DFT results

At the DFT (r2SCAN) level, the tungsten vanadium oxide WV3O8 (No. 12) shows a unit cell volume (Z = 2) of 249.1 Å³ and a volume per atom of 10.38 Å³.
According to PBE+D3(BJ), BiSbSeTe2 (No. 160) has a unit cell volume (hexagonal axes) of 459.3 Å³ and a number of atoms in the cell of 15.
According to DFT (PBEsol), the copper scandium tungsten oxide CuScW2O8 (No. 3) has a conventional cell volume (Z = 1) of 135.6 Å³ and a volume per atom of 11.30 Å³.
According to DFT (PBEsol), Nb6C2N (No. 149) has a cell volume (9 atoms) of 122.0 Å³ and a volume per atom of 13.56 Å³.
According to EAM (force field), FeCu8 (I4/mmm) (remark: not the ground state) has a unit cell volume (Z = 2) of 213.4 Å³.
According to LAK, orthorhombic elemental iodine (No. 64) has a cell volume (8 atoms) of 369.3 Å³.
According to r2SCAN+rVV10, the rubidium lithium plutonium bromide Rb3Li2PuBr9 (No. 164) has a volume of the unit cell of 480.3 Å³ and a number of formula units Z of 1.
According to hybrid DFT (HSE06), delafossite copper(I) gallium oxide has a volume of the conventional unit cell (hexagonal axes, 12 atoms) of 131.8 Å³.